Simulation summary

Task: estimate the r2SCAN+U result for BiMnTaO₆ (P-31c).
Answer: energy above the convex hull of competing phases 17 meV/atom

Task: estimate the r2SCAN+rVV10 result for LiCl₃ (C2/m).
Answer: energy above the convex hull of competing phases 67 meV/atom

Q: What does DFT-HSE06 give for CaPtSn2O6 (Cmmm)?
A: The energy above the convex hull of competing phases is 0 meV/atom.

Q: What does DFT-r2SCAN give for Sr2La3N3H4 (I4/mmm)?
A: The energy above the convex hull of competing phases is 53 meV/atom.

Task: estimate the r2SCAN+U result for MnFeO3 (Cc).
Answer: energy above the convex hull of competing phases 32 meV/atom

Task: estimate the r2SCAN+rVV10 result for Cs₂CdPdCl₆ (Fm-3m).
Answer: energy above the convex hull of competing phases 30 meV/atom

Task: estimate the r2SCAN+rVV10 result for LuS₃ (Cmcm).
Answer: energy above the convex hull of competing phases 152 meV/atom

Q: What does DFT-r2SCAN give for Y₂BiTh₂O₆ (I4/mmm)?
A: The energy above the convex hull of competing phases is 14 meV/atom and the density of states at the Fermi level is 0.06 per eV per atom.

Task: estimate the r2SCAN+rVV10 result for UO3 (P-1).
Answer: energy above the convex hull of competing phases 69 meV/atom

Q: What does r2SCAN+rVV10 give for SrSbH (P21/m)?
A: The energy above the convex hull of competing phases is 93 meV/atom and the density of states at the Fermi level is 0.13 per eV per atom.

Task: estimate the DFT-HSE06 result for KLiSb2O6 (P-31m).
Answer: energy above the convex hull of competing phases -8 meV/atom

Task: estimate the DFT-r2SCAN result for Li3InP2 (I-42d).
Answer: energy above the convex hull of competing phases -54 meV/atom

Task: estimate the DFT-r2SCAN result for Cu₂TeSe (P4mm).
Answer: energy above the convex hull of competing phases 22 meV/atom and density of states at the Fermi level 0.64 per eV per atom

Task: estimate the DFT-r2SCAN result for KZnH₃ (R3m).
Answer: energy above the convex hull of competing phases 98 meV/atom

Q: What does DFT-r2SCAN give for RhO(OH) (Pmn21)?
A: The energy above the convex hull of competing phases is -70 meV/atom.

Q: What does DFT-r2SCAN give for Fe₂OCl₄ (C2/m)?
A: The energy above the convex hull of competing phases is 53 meV/atom.

Task: estimate the DFT-r2SCAN result for Ca₄Al₈TeSe₁₅ (P2).
Answer: energy above the convex hull of competing phases 11 meV/atom

Q: What does DFT-r2SCAN give for ReMnSi (Pnma)?
A: The energy above the convex hull of competing phases is 37 meV/atom and the density of states at the Fermi level is 0.13 per eV per atom.

Q: What does DFT-r2SCAN give for Li2TeO4 (C2/m)?
A: The energy above the convex hull of competing phases is 36 meV/atom.

Task: estimate the r2SCAN+rVV10 result for K₂SiTe₄ (P-1).
Answer: energy above the convex hull of competing phases 25 meV/atom

Q: What does DFT-r2SCAN give for Pb₂CuGe₂O₇ (C2/c)?
A: The energy above the convex hull of competing phases is 57 meV/atom.

Q: What does DFT-r2SCAN give for LiTbMgHg₄ (I-4m2)?
A: The energy above the convex hull of competing phases is 34 meV/atom and the density of states at the Fermi level is 0.29 per eV per atom.

Task: estimate the r2SCAN+U result for Ba₄CoO₅ (P4/nmm).
Answer: energy above the convex hull of competing phases 122 meV/atom

Q: What does r2SCAN+U give for Ac₂NiCoO₆ (P4/mmm)?
A: The energy above the convex hull of competing phases is 6 meV/atom and the density of states at the Fermi level is 0.09 per eV per atom.